## orthorhombic Sc3CoGa5 (space group Amm2)
r2SCAN meta-GGA results
energy above hull: 49 meV/atom
cohesive energy: 4.05 eV/atom
states at Fermi level: 0.22 per eV per atom
unenhanced Sommerfeld coefficient: 4.68 mJ/(mol K²)
density: 5.92 g/cm³

## tetragonal VW3Cr4 (space group P4/mmm)
r2SCAN meta-GGA results
energy above hull: 143 meV/atom
cohesive energy: 5.22 eV/atom
states at Fermi level: 0.33 per eV per atom
unenhanced Sommerfeld coefficient: 6.16 mJ/(mol K²)
density: 12.52 g/cm³
formation energy with spin-orbit coupling: 0.104 eV/atom

## orthorhombic TiIrPtAu (space group Pmmm)
PBEsol+DMFT results
electronic heat capacity coefficient γ: 2.524 mJ/(mol K²)

## tetragonal ScNi4Ga8 (space group I4/mmm)
r2SCAN meta-GGA results
energy above hull: 61 meV/atom
cohesive energy: 3.90 eV/atom
states at Fermi level: 0.33 per eV per atom
unenhanced Sommerfeld coefficient: 10.1 mJ/(mol K²)
density: 7.75 g/cm³

## Ag2CdSnSeS3 (space group Cm)
a learned potential, harmonic, on a structure that the potential relaxed and DFT didn't results
ratio of the lowest phonon gap's upper edge to its lower (1 if there is no gap) by a learned potential: 1.13
zero-point energy by a learned potential: 30.5 meV per atom
vibrational entropy at 298 K by a learned potential: 315.2 J/(mol K)

## orthorhombic HoPt2Si (space group Pnma)
r2SCAN meta-GGA results
remark: 4f levels left out
energy above hull: 0.0 meV/atom
states at Fermi level: 0.36 per eV per atom
unenhanced Sommerfeld coefficient: 3.36 mJ/(mol K²)
density: 14.06 g/cm³
formation energy with spin-orbit coupling: -1.240 eV/atom

## CuCo5 (space group P-62m)
PBEsol+DMFT results
electronic heat capacity coefficient γ: 105.78 mJ/(mol K²)

## trigonal K2SnAs2S6 (space group P-3)
r²SCAN+rVV10 results
vibrational entropy (50 K): 50 J/(mol K)
vibrational entropy (100 K): 136 J/(mol K)
vibrational entropy (200 K): 274 J/(mol K)
vibrational entropy (298 K): 371 J/(mol K)
vibrational entropy (600 K): 554 J/(mol K)
vibrational entropy (1000 K): 692 J/(mol K)

## cubic strontium disilicide (SrSi2) (space group P4332)
PET-OMAD-S (machine-learned potential) results
lowest optical phonon at the zone centre (negative if imaginary): 60.78 cm⁻¹
mean linear thermal expansion coefficient at 300 K: 9.168 10⁻⁶/K
mean Grüneisen parameter at 300 K: 0.978
heat capacity at constant pressure at 300 K: 67.95 J/(mol K)
entropy at 298.15 K: 89.76 J/(mol K)

## CuCdGaS3 (space group Cm)
PET-OMAD-S (machine-learned potential) results
lowest optical phonon at the zone centre (negative if imaginary): 56.33 cm⁻¹
mean linear thermal expansion coefficient at 300 K: 6.712 10⁻⁶/K
mean Grüneisen parameter at 300 K: 0.786
heat capacity at constant pressure at 300 K: 137.04 J/(mol K)
entropy at 298.15 K: 196.02 J/(mol K)

## rhombohedral Na4RuH6 (space group R-3c)
r2SCAN meta-GGA results
vibrational entropy (50 K): 18 J/(mol K)
vibrational entropy (100 K): 59 J/(mol K)
vibrational entropy (200 K): 132 J/(mol K)
vibrational entropy (298 K): 189 J/(mol K)
vibrational entropy (600 K): 322 J/(mol K)
vibrational entropy (1000 K): 442 J/(mol K)

## mückeite (BiCuNiS3)
r2SCAN meta-GGA results
vibrational entropy (50 K): 25.8 J/(mol K)
vibrational entropy (100 K): 67.2 J/(mol K)
vibrational entropy (200 K): 138.6 J/(mol K)
vibrational entropy (298 K): 190.2 J/(mol K)
vibrational entropy (600 K): 289.8 J/(mol K)
vibrational entropy (1000 K): 364.8 J/(mol K)

## Zr5N6 (space group C2/m)
r²SCAN, harmonic results
ratio of the lowest phonon gap's upper edge to its lower (1 if there is no gap) by r2SCAN: 1.13
zero-point energy by r2SCAN: 64.1 meV per atom
vibrational entropy at 298 K by r2SCAN: 204 J/(mol K)

## cubic ThOs4As12 (space group Im-3)
r2SCAN meta-GGA results
isochoric heat capacity (50 K): 92 J/(mol K)
isochoric heat capacity (100 K): 241 J/(mol K)
isochoric heat capacity (200 K): 362 J/(mol K)
isochoric heat capacity (298 K): 394 J/(mol K)
isochoric heat capacity (600 K): 416 J/(mol K)
isochoric heat capacity (1000 K): 422 J/(mol K)

## TaCo5 (space group P-62m), on the lattice of TaCu5
PBEsol+DMFT results
electronic heat capacity coefficient γ: 63.96 mJ/(mol K²)

## tetragonal LaTiCo (space group P4/nmm)
r2SCAN meta-GGA results
energy above hull: 172 meV/atom
cohesive energy: 4.55 eV/atom
states at Fermi level: 1.00 per eV per atom
unenhanced Sommerfeld coefficient: 7.05 mJ/(mol K²)
density: 6.89 g/cm³